Calculated properties

r2SCAN+rVV10 run on CaIn2Te3 in P-3m1 finished: unit cell volume = 367.7 Å³, number of formula units Z = 2
DFT-PBEsol run on monoclinic YScGa2N4 (yttrium scandium gallium nitride) in C2/m, No. 12 finished: unit cell volume = 176.7 Å³, number of atoms in the cell = 16, volume per atom = 11.04 Å³